Computed values

| Formula | Symmetry | Method | Result |
|---|---|---|---|
| cadmium magnesium oxide (CdMg3O4) | P3m1 | SevenNet-l3i5 (machine-learned potential) | volume of the conventional unit cell 107.2 Å³; number of atoms in the cell 8 |
| SrBi2O6 | P-31m | SCAN | volume of the conventional unit cell (9 atoms) 144.4 Å³ |
| tantalum rhenium boride (TaRe2B) | Cmcm | PBE | volume of the conventional unit cell 212.0 Å³; number of formula units Z 4 |
| InGaTiO5 | P-1 | r2SCAN+U | volume of the conventional unit cell (Z = 2) 177.4 Å³; volume per atom 11.09 Å³ |